r2SCAN+rVV10 predicts that trigonal Cs3Sn2O3Br [P-3m1] has a conventional cell volume (9 atoms) of 257.0 Å³ and a volume per atom of 28.56 Å³.
r²SCAN predicts that tetragonal HfFe2Pd5 [P4/mmm] has a conventional cell volume of 118.6 Å³ and a number of formula units Z of 1.
PBEsol gives In2PAs [P-4m2] a conventional cell volume of 106.5 Å³ and a number of formula units Z of 1.
HSE06 gives AsGaO2S [P4mm] a conventional cell volume of 70.58 Å³, a number of formula units Z of 1 and a volume per atom of 14.12 Å³.